Simulation summary

MACE-MPA-0 (machine-learned potential) gives Gd3Sc4InO12 (space group P3m1) a volume of the conventional unit cell (Z = 1) of 253.2 Å³. r²SCAN gives tetragonal Mg5NiAg4 (space group P4/mmm, no. 123) a volume of the conventional unit cell (Z = 1) of 171.6 Å³. B3LYP predicts that zinc-blende aluminum phosphide has a volume of the conventional unit cell of 168.1 Å³ and a number of formula units Z of 4. MACE-MPA-0 (machine-learned potential) predicts that monoclinic Gd2AlGaO6 (space group Cm, no. 8) has a volume of the conventional unit cell of 264.9 Å³ and a number of formula units Z of 2. SevenNet-l3i5 (machine-learned potential) gives monoclinic Ga3AlN4 (space group Cm, no. 8) a volume of the conventional unit cell of 183.2 Å³ and a number of formula units Z of 2. HSE06+D3 gives tetragonal KLiTe (space group P4/nmm, no. 129) a volume of the conventional unit cell of 163.6 Å³ and a number of atoms in the cell of 6. PET-MAD-S 1.6 (machine-learned potential) predicts that TaPt6Ga (space group P4/mmm) has a volume of the conventional unit cell of 122.8 Å³ and a number of formula units Z of 1. r²SCAN gives monoclinic Zr3TiN (space group C2/m, no. 12) a volume of the conventional unit cell of 369.2 Å³, a number of formula units Z of 4 and a volume per atom of 18.46 Å³.